DFT results

compound	symmetry	system	method	remark	result
rhombohedral CsUSe₂	R-3m	-	r2SCAN+rVV10	-	EFG tensor eigenvalue Vzz for Cs -13.5 ×10²¹ V/m²; EFG asymmetry parameter η at the Cs site 0.00; unsigned quadrupole coupling constant (QCC) of Cs 1.12 MHz; max. NQR freq. (Cs) 0.239 MHz; EFG tensor eigenvalue Vzz for Se -0.24 ×10²¹ V/m²; EFG asymmetry parameter η at the Se site 0.00
P63/mmc Zr(10-10) on Pmn21 Cu2MgSiSe4(110)	-	-	r2SCAN+rVV10 with HSE06 band edges	this method failed a lab check: a barrier's change between two metals on one substrate	n-type Schottky barrier 0.87 eV; p-type Schottky barrier 1.24 eV
Ti3Mo3Ge2Si	P-62m	-	r2SCAN	-	λ 1.10; Σλ_ν/λ for the three lowest phonon branches (ν = 1–3) 20 %; superconducting transition temperature 16 K; anisotropic superconducting transition temperature 16 K; critical temperature Tc estimated with McMillan's equation 15 K; superconducting transition temperature from the Allen–Dynes formula 16 K
tetragonal LaYSbO₂	I4mm	-	r2SCAN	-	density of states at the Fermi level 0.15 per eV per atom
β-ZrSi	Cmcm	-	r2SCAN	-	EFG tensor eigenvalue Vzz for Zr -1.72 ×10²¹ V/m²; EFG asymmetry parameter η at the Zr site 0.13; unsigned quadrupole coupling constant (QCC) of Zr 7.32 MHz; max. NQR freq. (Zr) 2.19 MHz; EFG tensor eigenvalue Vzz for Si -1.74 ×10²¹ V/m²; EFG asymmetry parameter η at the Si site 0.40
Fd-3m SrPd2(110) on I4/mmm TiH2(112)	-	-	r2SCAN+rVV10	-	work of separation per unit area 2.28 J m-2; shortest interfacial contact distance 1.85 angstrom; contact potential 0.56 eV
monoclinic Li₂BiSbSe₄	C2	-	r2SCAN+rVV10	-	ΔEf -0.8 eV per atom
BaTa2Se6	P-31m	-	LDA	-	cell volume per atom 28 Å3/atom
tetragonal SrVRuAs₂	I-4m2	-	r2SCAN	metallic, and in good metals electrons carry most of the heat	Pugh ratio (K/G) 3.11; compressional wave velocity 4.15 km s⁻¹; S-wave velocity VS 1.97 km s⁻¹; Debye sound velocity vD 2.22 km s⁻¹; Debye temperature 242 K; minimum lattice thermal conductivity 0.61 W/m·K
YSc2O4	Pm	gap: HSE06, wavelength: 365, period: 100, width: 30, height: 150	r2SCAN, with independent particles	-	refractive index n of the film at 365 nm 1.87; extinction coefficient κ of the film at a wavelength of 365 nm 0.29
NaNb3Bi2	P4/mmm	-	r2SCAN	-	ΔEf -0.2 eV per atom
orthorhombic Na₂EuMgSb₂	Pmc2₁	-	r2SCAN+rVV10	-	depth of the other spin channel's band edge below the valence band maximum 0.93 eV; width of the fully spin-polarized energy window above the CBM 0.20 eV
orthorhombic Hf₂TiN	Cmmm	-	PBEsol	-	electronic density of states near the Fermi level (within about 0.4 eV) 0.609 states/eV per atom
gallosilicate sodalite Na₄Ga₃Si₃O₁₂Cl	-	-	r2SCAN	-	density of states effective mass for electrons 0.49 m_e; conduction-band effective DOS at room temperature 8.5e+18 cm⁻³; energy separation between the two lowest conduction bands 1.78 eV; hole effective mass 18 m_e; mdh* 23 m_e; valence band effective density of states Nv at room temperature 2.8e+21 cm⁻³
tetragonal La₂MnPt₃Si₄	P-4m2	-	r2SCAN	metallic, and in good metals electrons carry most of the heat	Pugh ratio (K/G) 2.06; compressional wave velocity 4.85 km s⁻¹; S-wave velocity VS 2.63 km s⁻¹; Debye sound velocity vD 2.93 km s⁻¹; Debye temperature 331 K; minimum lattice thermal conductivity 0.81 W/m·K
NdZn(110) [Pm-3m]/BaSiF₆(11-20) [R-3m] stack	-	-	r2SCAN+rVV10	this method failed a lab check: work of separation	work of separation per unit area 0.49 J m-2